Calculated properties

r²SCAN with HSE06 band edges run on Al17O21N3 [P1], N on Al's site, site 1a at 0.74 0.37 0.51, in the growth that favours it most (remark: further charges may be stable) finished: formation energy ΔEf with the Fermi level at the center of the bandgap = 6.85 eV